Computed values

compound & theory & remark & inverse interface capacitance (electronic and ionic response) [m²/F] & interface contribution to EOT (relaxed ions) [Å] \\
\hline
Pca21 HfO2(100) on Im-3m W(100) & r2SCAN+rVV10 & an idealized interface; this method failed its lab check & -0.1 & 0.0 \\
RuO$_{2}$ (100) with a MgO (100) overlayer & r2SCAN+rVV10 & an idealized interface; this method failed its lab check & -0.6 & -0.2 \\
CoSi$_{2}$ (111) with a Ca(OH)$_{2}$ (0001) overlayer & r2SCAN+rVV10 & an idealized interface; this method failed its lab check & 2.1 & 0.7 \\
Rh (100) with a triclinic HfZrO$_{4}$ (001) overlayer & r2SCAN+rVV10 & an idealized interface; this method failed its lab check & 0.6 & 0.2 \\